DFT results

## magnesium molybdate (space group C2/c)
r2SCAN+rVV10 results
unit cell volume (24 atoms): 266.9 Å³

## jervisite (ScNaSi2O6)
DFT (PBE) results
cell volume (40 atoms): 471.6 Å³

## Hg3MgSeTe3 (space group Cm)
DFT (PBEsol) results
unit cell volume: 520.7 Å³
number of atoms in the cell: 16
volume per atom: 32.54 Å³

## tetragonal gadolinium molybdate
DFT (r2SCAN) results
conventional cell volume (Z = 2): 590.2 Å³

## Ba2GeSb2 (space group C2/m)
r2SCAN+rVV10 results
volume of the unit cell (Z = 4): 697.8 Å³
volume per atom: 34.89 Å³

## GaPSSe3 (space group P1)
DFT (PBEsol) results
volume of the unit cell (Z = 1): 147.5 Å³

## In3ScSe6 (space group R3)
DFT (r2SCAN) results
volume of the conventional unit cell (hexagonal axes, Z = 3): 764.7 Å³
volume per atom: 25.49 Å³

## InCdLiO3 (space group Imm2)
DFT (r2SCAN) results
unit cell volume (Z = 2): 141.4 Å³

## GaTlF6 (space group R-3)
TM results
unit cell volume (hexagonal axes, 24 atoms): 309.3 Å³

## InCu2Ag (space group P3m1)
DFT (PBE) results
unit cell volume (Z = 3): 192.5 Å³

## InScAu2S4 (space group P222_1)
DFT (r2SCAN) results
unit cell volume (16 atoms): 391.7 Å³

## α-stannous oxide (space group P4/nmm)
optB88-vdW results
cell volume (Z = 2): 78.84 Å³
volume per atom: 19.71 Å³